Computed values

Within r2SCANh, ScTaO4 (I4_1/a, tetragonal) is found to have an electronic dielectric constant of 4.57, a lowest zone-center optical phonon frequency of 43 cm-1, a highest Γ-point phonon frequency including LO–TO splitting of 877 cm-1, a minimum eigenvalue of the static dielectric tensor of 60.0 and an average polar-mode frequency ⟨ω⟩ of 82 cm-1.